Computed values

Formula	Symmetry	Method	Result
Ba1 Pt1 Si3	I4mm	SevenNet-l3i5 (machine-learned potential)	cell volume V 200.5 Å³; number of formula units Z 2
Ba1 Ga2 Ir2	I4/mmm	r2SCAN	cell volume V (10 atoms) 205.5 Å³
C2 Cr1 Ti1	P63/mmc	r2SCAN	cell volume V (Z = 2) 72.80 Å³; volume per atom 9.100 Å³
wurtzite MgO	P63mc	PBEsol	cell volume V 47.32 Å³; number of formula units Z 2